Compound  Symmetry  Case  Method  Remark  Result
BaGa(BO3)F2  P63/m  substitutional sulfur on the fluorine site, at the defect's most favorable μ limit  r2SCAN with HSE06 band edges  further charges may be stable  formation energy (charge 0, Fermi level at VBM) 2.91 eV; formation energy (charge -1, Fermi level at VBM) 6.00 eV
PdB2O4  I-42d  vacancy on the boron sublattice, 8d site (1.0, 0.25, 0.12), growth conditions most favorable to the defect  r2SCAN with HSE06 band edges  -  formation energy (charge -3, Fermi level at VBM) 11.52 eV
Aurivillius-phase SrBi2Ta2O9  Cmc21  V on Ta's site, in the growth that favours it most  r2SCAN with HSE06 band edges  further charges may be stable  formation energy (charge -1, Fermi level at VBM) 3.38 eV; formation energy (charge -2, Fermi level at VBM) 6.57 eV
SrCa2O3  P-3m1  substitutional lithium on the strontium site, at the defect's most favorable μ limit  r2SCAN with HSE06 band edges  further charges may be stable  formation energy (charge +1, Fermi level at VBM) 1.59 eV; formation energy (charge 0, Fermi level at VBM) 1.35 eV; formation energy (charge -1, Fermi level at VBM) 2.27 eV
Mg4Se3S  Pmn21  vacancy on the selenium sublattice, 2a site, fractional coordinates 0, 0.16, 0.62, growth limit where the defect forms most readily  r2SCAN+rVV10 with HSE06 band edges  further charges may be stable  formation energy (charge +2, Fermi level at VBM) -2.70 eV; formation energy (charge +1, Fermi level at VBM) -0.54 eV; formation energy (charge 0, Fermi level at VBM) 1.60 eV; formation energy (charge -1, Fermi level at VBM) 5.49 eV; formation energy (charge -2, Fermi level at VBM) 10.06 eV
GaAl2N3  Cm  nitrogen-on-aluminum antisite defect, 2a site, fractional coordinates 0.67, 0, 0.33, growth limit where the defect forms most readily  r2SCAN with HSE06 band edges  further charges may be stable  formation energy (charge +2, Fermi level at VBM) 5.89 eV; formation energy (charge +1, Fermi level at VBM) 6.87 eV; formation energy (charge 0, Fermi level at VBM) 9.17 eV; formation energy (charge -1, Fermi level at VBM) 11.79 eV; formation energy (charge -2, Fermi level at VBM) 15.70 eV
Cd2ZnO3  Imm2  substitutional fluorine on the oxygen site, Wyckoff position 4d (0, 0.15, 0.78), growth conditions most favorable for the defect  r2SCAN with HSE06 band edges  further charges may be stable; Its formation energy is below zero at every Fermi level, so either the crystal takes up this defect in bulk, or a competing phase that would limit it isn't listed  formation energy (charge +1, Fermi level at VBM) -1.71 eV
Mg2Cd3Se5  I-4m2  interstitial H, in the growth that favours it most  r2SCAN+rVV10 with HSE06 band edges  -  formation energy (charge +1, Fermi level at VBM) 0.47 eV; formation energy (charge -1, Fermi level at VBM) 3.79 eV
InAlN2  I-42d  substitutional magnesium on the indium site, in equilibrium with the competing phases the host would decompose into  r2SCAN with HSE06 band edges  further charges may be stable  formation energy (charge +1, Fermi level at VBM) 2.40 eV; formation energy (charge 0, Fermi level at VBM) 1.77 eV; formation energy (charge -1, Fermi level at VBM) 2.36 eV
Cu2Ga2TeS3  C2  vacancy on the tellurium sublattice, at the defect's most favorable μ limit  r2SCAN with HSE06 band edges  further charges may be stable  formation energy (charge +2, Fermi level at VBM) 1.08 eV; formation energy (charge +1, Fermi level at VBM) 2.07 eV; formation energy (charge 0, Fermi level at VBM) 1.70 eV; formation energy (charge -1, Fermi level at VBM) 3.10 eV; formation energy (charge -2, Fermi level at VBM) 4.72 eV